DFT-PBEsol run on InGa5TlSb7 [R3m] finished: unit cell volume (hexagonal axes, Z = 3) = 1282 Å³, volume per atom = 30.53 Å³
r2SCAN+rVV10 run on AgCd3InS5 [P1] finished: unit cell volume = 495.0 Å³, number of atoms in the cell = 20
r2SCAN+rVV10 run on Cs2CaH2Cl2 [I4/mmm] finished: unit-cell volume (Z = 2) = 389.9 Å³
DFT-r2SCAN run on RhCo3Ni4Al8 [P4/mmm] finished: conventional cell volume = 188.3 Å³, number of formula units Z = 1, volume per atom = 11.77 Å³
MACE-MPA-0+D3(BJ) (machine-learned potential) run on 1T-tin disulfide finished: unit cell volume (Z = 1) = 66.60 Å³
r2SCAN+U run on K2Np3O8(TeO3)2 [P-1] finished: volume of the conventional unit cell = 354.7 Å³, number of atoms in the cell = 21
DFT-HSE06 run on Ag2CdSiS3Te [Cm] finished: volume of the conventional unit cell = 391.7 Å³, number of atoms in the cell = 16
r2SCAN+rVV10 run on In3AsTe2Br2 [P3m1] finished: cell volume V = 551.5 Å³, number of atoms in the cell = 16
r2SCAN+D3(BJ) run on InSbSeTe2 [Cm] finished: volume of the unit cell (Z = 2) = 298.1 Å³
r2SCAN+rVV10 run on AgI7Br2 [C2] finished: cell volume V = 732.0 Å³, number of formula units Z = 2
PET-OMat-S (machine-learned potential) run on In2CO [P-4m2] finished: cell volume V = 67.18 Å³, number of formula units Z = 1
DFT-r2SCAN run on tin selenide [Pmmn] finished: cell volume (Z = 2) = 111.0 Å³, volume per atom = 27.74 Å³
r2SCAN+rVV10 run on GaAlAs2O8 [P-1] finished: unit cell volume = 110.0 Å³, number of atoms in the cell = 12, volume per atom = 9.170 Å³
r2SCAN+rVV10 run on RbGaRu2O6 [P2_1/m] finished: unit cell volume (Z = 2) = 300.4 Å³, volume per atom = 15.02 Å³
SevenNet-l3i5 (machine-learned potential) run on IrNiSi [P4/nmm] finished: volume of the conventional unit cell (Z = 2) = 76.35 Å³, volume per atom = 12.73 Å³
PET-MAD-S 1.6 (machine-learned potential) run on Cd4SnSSe4 [R3m] finished: unit cell volume (hexagonal axes, 30 atoms) = 695.4 Å³